Computed values

| crystal | symmetry | system | method | remark | result |
|---|---|---|---|---|---|
| InGaZnO4 | P2/m | N on O's site next to Sn on Ga's site, an ordered alloy | DFT-HSE06 | - | total magnetic moment in charge state +1 1 Bohr magnetons; total magnetic moment in charge state 0 0 Bohr magnetons |
| HZO (HfZrO4) | Pc | F–W complex (F_O–W_Hf), an ordered alloy | DFT-HSE06 | - | total magnetic moment in charge state +3 0 Bohr magnetons; total magnetic moment in charge state +2 1 Bohr magnetons; total magnetic moment in charge state +1 2 Bohr magnetons; total magnetic moment in charge state 0 3 Bohr magnetons; total magnetic moment in charge state -1 2 Bohr magnetons |
| 4H-silicon carbide | - | P–N complex (P_Si–N_i) | DFT-HSE06 | - | total magnetic moment in charge state +2 0 Bohr magnetons; total magnetic moment in charge state +1 1 Bohr magnetons; total magnetic moment in charge state 0 0 Bohr magnetons |
| wurtzite AlN | P63mc | B on Al's site next to interstitial N | DFT-HSE06 | - | total magnetic moment in charge state +3 0 Bohr magnetons; total magnetic moment in charge state +2 1 Bohr magnetons; total magnetic moment in charge state 0 1 Bohr magnetons; total magnetic moment in charge state -1 0 Bohr magnetons |
| gallium nitride (GaN) | - | Li–H complex (Li_Ga–H_i) | DFT-HSE06 | - | total magnetic moment in charge state +1 2 Bohr magnetons; total magnetic moment in charge state 0 1 Bohr magnetons; total magnetic moment in charge state -1 0 Bohr magnetons |
| orthorhombic hafnia (HfO2) | Pca21 | vacancy–vacancy complex (V_Hf–V_O) | DFT-HSE06 | the host may rearrange around v_Hf–v_O(0) | total magnetic moment in charge state 0 0 Bohr magnetons |
| tungstenite (tungsten disulfide) | P63/mmc | S vacancy (V_S) | DFT-HSE06 | - | total magnetic moment in charge state 0 0 Bohr magnetons; total magnetic moment in charge state -1 1 Bohr magnetons |
| anatase (titanium dioxide) | - | Mg–H complex (Mg_Ti–H_i) | DFT-HSE06 | the host may rearrange around Mg_Ti–H_i(+2) | total magnetic moment in charge state +2 1 Bohr magnetons |
| silicon (Si) | - | Al–Sn complex (Al_Si–Sn_Si) | DFT-HSE06 | Al_Si–Sn_Si(0) may not be converged | total magnetic moment in charge state 0 1 Bohr magnetons |
| rhombohedral perovskite LAO | - | F-on-O substitution (F_O) | DFT-HSE06 | - | total magnetic moment in charge state +1 0 Bohr magnetons |
| diamond (carbon) | - | As–O complex (As_C–O_C) | DFT-HSE06 | - | total magnetic moment in charge state +2 1 Bohr magnetons; total magnetic moment in charge state +1 0 Bohr magnetons |
| alpha-aluminum oxide | - | Ge–Ge complex (Ge_Al–Ge_Al) | DFT-HSE06 | some electrons of Ge_Al–Ge_Al(-4) may be the host's own | total magnetic moment in charge state -4 0 Bohr magnetons |
| 2H-WSe2 | P63/mmc | vacancy of W next to a vacancy of W | DFT-HSE06 | - | total magnetic moment in charge state 0 0 Bohr magnetons; total magnetic moment in charge state -2 0 Bohr magnetons |
| zircon (ZrSiO4) | - | F–vacancy complex (F_O–V_Si) | DFT-HSE06 | F_O–v_Si can rearrange into a lower defect | total magnetic moment in charge state 0 1 Bohr magnetons; total magnetic moment in charge state -3 0 Bohr magnetons |
| bixbyite indium(III) oxide | - | F–vacancy complex (F_O–V_In) | DFT-HSE06 | the host may rearrange around F_O–v_In(+1) | total magnetic moment in charge state +1 1 Bohr magnetons |
| gallium phosphide (GaP) | - | Te–Te complex (Te_P–Te_P) | DFT-HSE06 | - | total magnetic moment in charge state +2 0 Bohr magnetons |